Computed values

tetragonal Cd2Mg2CsP3 (space group P4mm, no. 99) was studied in PBEsol, where its lowest optical phonon at the zone centre (negative if imaginary) equals 38.39 cm⁻¹.
tetragonal AlFeLa2O6 (space group I4/m, no. 87) (+1.5% (001) biaxial strain) was studied in PBEsol (remark: not the ground state), where its lowest optical phonon at the zone centre (negative if imaginary) equals -92.89 cm⁻¹.